DFT results

We ran AM05 on MoNbCN in P3m1 and found that its volume of the conventional unit cell is 41.84 Å³, its number of formula units Z is 1 and its volume per atom is 10.46 Å³.

We ran PBEsol on nickel manganese oxide (Ni2Mn3O8) in C2/m and found that its volume of the unit cell (Z = 2) is 245.4 Å³.

When sodium hafnium molybdenum oxide (Na2HfMoO6) in R3 is calculated with PBEsol, the volume of the conventional unit cell (hexagonal axes) is 357.2 Å³, the number of formula units Z is 3 and the volume per atom is 11.91 Å³.

When ordered Hf0.5Zr0.5S2 in C2/m is calculated with rev-vdW-DF2, the unit cell volume is 265.9 Å³ and the number of atoms in the cell is 12.

When In4SbAs3 in Pm-3m is calculated with r2SCAN, the unit cell volume is 194.5 Å³ and the number of formula units Z is 1.

When gamma-glycine (C2H5O2N) in P31 is calculated with r²SCAN+rVV10, the cell volume V is 224.1 Å³, the number of atoms in the cell is 30 and the volume per atom is 7.470 Å³.

When strontium zinc oxide (SrZn2O3) in Immm is calculated with r²SCAN+rVV10, the unit cell volume is 146.0 Å³ and the number of atoms in the cell is 12.

When orthorhombic silicon disulfide is calculated with vdW-DF-cx, the volume of the unit cell is 291.1 Å³, the number of atoms in the cell is 12 and the volume per atom is 24.26 Å³.

We ran r²SCAN+rVV10 on Bi2PN in P2 and found that its volume of the conventional unit cell is 1724 Å³ and its number of formula units Z is 18.

We ran r2SCAN on Ge2Te3 in C2/m and found that its unit cell volume (20 atoms) is 761.2 Å³.

When zinc blende mercury selenide is calculated with PBEsol, the unit cell volume (8 atoms) is 230.4 Å³.

We ran PBEsol on Fe2PtCu2Ni2 intermetallic in C2/m and found that its volume of the conventional unit cell (Z = 2) is 163.9 Å³.